Within DFT-r2SCAN, CuAuSn [I4/mmm] is found to have a number of 3d electrons per copper atom in filled states of 9.8, a Cu 3d-band center vs. EF (occupied states) of -2.98 eV, a number of 5d electrons per gold atom in filled states of 9.6, an Au 5d-band center vs. EF (occupied states) of -5.26 eV, a number of 5s electrons per tin atom in filled states of 1.7 and a Sn 5s-band center vs. EF (occupied states) of -7.29 eV.
MnY2S4 [Fd-3m, No. 227] was studied in DFT-HSE06, where its computed electronic band gap equals 2.5 eV.
iron [Fm-3m, No. 225] (+1% uniaxial strain along [111]) was studied in DFT-r2SCAN, where its density of states within about 0.2 eV of the Fermi energy equals 0.811 states/eV per atom, its ⟨vF⟩ equals 4.453 10⁵ m/s and its spin polarisation near the Fermi level equals -67.07 %.
Within DFT (LDA), InBrCl2 [P1, No. 1] is found to have a frequency of the lowest Γ-point optical mode (negative values denote imaginary frequencies) of 60.04 cm-1.
Substitutional N on the O site in CaFe2O4-type magnesium aluminate (site 4c at 0.3 0.25 0.83) was studied in r²SCAN with HSE06 band edges, where its ε(+/0) − Ev equals 1.09 eV, its Ec − ε(+/0) equals 6.05 eV, its ε(0/−) − Ev equals 2.14 eV and its Ec − ε(0/−) equals 4.99 eV.
CrIrTlO6 [P312, No. 149] was studied in SOGGA (remark: doubtful), where its net magnetic moment μ equals 0.0 μB/atom.
Within r²SCAN+rVV10 shifted to the HSE06 gap, Ba2SrS3 [P-3m1] is found to have a n∞ of 2.10, an ε∞ of 4.39, a refractive index at 589 nm of 2.19, a birefringence Δn at long wavelengths of 0.004, a refractive-index anisotropy at 589 nm of 0.005 and a νd of 15.
Nb2AlLuO8 [Cm, No. 8] (on the lattice of LuGaNb2O8) was studied in DFT-r2SCAN, where its frequency of the lowest Γ-point optical mode (negative values denote imaginary frequencies) equals 88.00 cm-1, its average high-frequency dielectric constant equals 4.001 and its long-wavelength refractive index n∞ averaged over polarisation directions equals 2.000.
GaCu2CaSi [Imm2, No. 44] was studied in DFT-r2SCAN, where its unscreened Drude ħω_p equals 5.62 eV, its lowest principal unscreened plasma frequency equals 4.89 eV, its lowest plasmon frequency equals 14.19 eV, its solar absorptivity of the opaque material equals 42 %, its daylight transmittance of a 10 nm film equals 26 % and its spectral width of the hyperbolic regime equals 0.00 eV.
Within r²SCAN+rVV10, Ca2Nb2O7 (110) (Fd-3m) on Si (110) (Fd-3m) is found to have a work of separation of 1.07 J/m² and a minimum atom–atom distance between film and substrate of 1.73 Å.
Pm2GeCl2 [R-3m] was studied in r²SCAN+rVV10, where its energy spacing of the two uppermost valence bands equals 0.00 eV.
Sr7CaPt2O12 [R32] was studied in DFT-r2SCAN (remark: signs depend on the cell's orientation), where its piezoelectric charge constant (d11) equals 0.3 pC/N and its piezoelectric charge constant (d14) equals 0.1 pC/N.
Within HSE06+SOC, BaMg5Sb4 [P-3m1] is found to have a Seebeck tensor component Saa at 600 K without doping of -426 uV/K, a Seebeck tensor component Saa at 900 K without doping of -327 uV/K, a c-axis Seebeck coefficient αc (undoped, T = 600 K) of 317 uV/K and a c-axis Seebeck coefficient αc (undoped, T = 900 K) of 172 uV/K.
InSbF6 [C2/m, No. 12] was studied in DFT-r2SCAN, where its effective mass of electrons at an angle of 19° to the crystallographic c axis equals 0.56 mₑ, its electron effective mass along the b axis equals 0.58 mₑ and its electron mass in a direction 19° away from the perpendicular to the b–c plane equals 0.69 mₑ.
PdSmP [P6_3/mmc, No. 194] was studied in DFT-r2SCAN, where its bulk modulus B equals 120 GPa.
Ni2SrBaSi2 [P4mm, No. 99] was studied in MACE-MPA-0 (machine-learned potential), where its bulk modulus B equals 24 GPa.
Within DFT-r2SCAN, MoWSi4 [C2/m, No. 12] is found to have a computed electronic band gap of 0.0 eV.
Within r²SCAN+rVV10, GaN (110) (F-43m) on MoO3 (100) (Pnma) is found to have a work of separation of 0.357 J/m², a minimum atom–atom distance between film and substrate of 2.01 Å and an interface dipole of -0.757 eV.
Within r²SCAN+SOC, Sr2NiRh [Amm2] is found to have a Ni orbital moment for magnetization along the a axis of 0.032 μ_B and a Ni orbital magnetic moment (spin quantization axis along b) of 0.030 μ_B.
Within DFT-r2SCAN, Y2Ag2Se3S [Cm] is found to have a maximum Pockels coefficient r_max of 1.94 pm/V, a largest EO figure of merit n³r of 37.7 pm/V and a largest electro-optic n³r normalised to the permittivity along the field of 2.25 pm/V.
Within r²SCAN+rVV10 shifted to the HSE06 gap, C6H16Cl4N2Pb [P2_1/c, No. 14] is found to have a n∞ of 1.74, an ε∞ of 3.03, a refractive index at 589 nm of 1.78, a birefringence Δn at long wavelengths of 0.037, a refractive-index anisotropy at 589 nm of 0.046 and a νd of 26.
Within r²SCAN+U, MnMgAsO6 [P-31c, No. 163] (at 600 K) is found to have a frequency below which phonons contribute 50% of κL of 101 cm-1 and a frequency below which phonons contribute 90% of κL of 203 cm-1.
Re3WC2 [P3m1, No. 156] was studied in DFT-r2SCAN, where its modulus of elasticity in shear equals 239.3 GPa and its tensile modulus equals 598 GPa.
Within DFT-r2SCAN, Pt3NbY2Si4 [P-4m2, No. 115] is found to have an yttrium electric field gradient (Vzz) of -1.93 ×10²¹ V/m², a quadrupole asymmetry parameter for yttrium of 0.82 and a quadrupole asymmetry parameter for niobium of 0.00.